DFT results

At the MACE-MPA-0 (machine-learned potential) level, tetragonal HfTa₂C₃ (I4/mmm) shows a volume of the conventional unit cell (Z = 2) of 138.8 Å³ and a volume per atom of 11.57 Å³.
According to OFR2, tetragonal Nb₂FeZn (P4/mmm) has a volume of the conventional unit cell (Z = 1) of 58.86 Å³.